First-principles data

SiBr3 [R-3], at 2 GPa by HSE06+D3 (remark: without LO-TO splitting) => highest-frequency Γ mode without LO–TO splitting 574 cm⁻¹
Mg3GeTe [R3m] by r2SCAN+rVV10 => heat of formation -0.5 eV per atom